formula	symmetry	theory	remark	result
ZnCo2Ge	Fm-3m	DFT (PBEsol)	doubtful	volume of the unit cell (Z = 4) 181.3 Å³; volume per atom 11.33 Å³
CuSnF₆	P1̄	MACE-MPA-0 (machine-learned potential)	doubtful	volume of the unit cell (Z = 1) 118.1 Å³
PON	Cmcm	DFT (r2SCAN)	-	volume of the unit cell (Z = 8) 203.8 Å³; volume per atom 8.490 Å³
La₂MnRu₃As₄	P4̄m2	DFT (PBEsol)	-	volume of the unit cell (Z = 1) 180.6 Å³
InAuS	Pma2	r2SCAN+rVV10	doubtful: it relaxed to a cell whose proportions differ from the given one's by over 8%	volume of the unit cell (Z = 4) 302.1 Å³
VPdGeSi	Pmn2₁	DFT (r2SCAN)	-	volume of the unit cell (Z = 2) 117.5 Å³
LaPt2Ga2	P4/nmm	SevenNet-0 (machine-learned potential)	-	volume of the unit cell (Z = 2) 199.5 Å³
CaMg₄Ag₂	P4₂/mnm	PET-OMAD-S (machine-learned potential)	-	volume of the unit cell 313.5 Å³; number of formula units Z 2
Co₄As₄Te₃Se	R3	DFT (r2SCAN)	-	volume of the unit cell (hexagonal axes) 625.3 Å³; number of formula units Z 3
LaY₂PdAg₂	P4/mmm	DFT (r2SCAN)	-	volume of the unit cell 144.6 Å³; number of formula units Z 1
HfZrH4	R-3m	DFT (PBEsol)	-	volume of the unit cell (hexagonal axes) 157.6 Å³; number of formula units Z 3
WTa₃O₈	Cmmm	DFT (PBE)	-	volume of the unit cell (24 atoms) 284.3 Å³
BiBr₃ (bismuth bromide)	C2/m	DFT (LDA)	-	volume of the unit cell (Z = 4) 497.7 Å³
GaAl₄N₅	P3m1	hybrid DFT (HSE06)	-	volume of the unit cell 211.6 Å³; number of formula units Z 2
Sr3IrO6	Fm-3m	MACE-MPA-0 (machine-learned potential)	-	volume of the unit cell 624.2 Å³; number of formula units Z 4; volume per atom 15.60 Å³
Mn7SiO12	I41/acd	vdW-DF-cx	-	volume of the unit cell (Z = 8) 1651 Å³